Calculated properties

r2SCAN+rVV10 run on t-HfO₂(100) deposited on Rh₂S₃(010) finished: ideal work of separation = 0.71 J m⁻², minimum atom–atom distance between film and substrate = 2.57 Å, dipole potential step across the interface = -0.06 eV
r2SCAN+rVV10 run on Pt(111) deposited on Rb₂SnCl₆(111) (remark: this method failed a lab check: work of separation) finished: ideal work of separation = 0.487 J m⁻²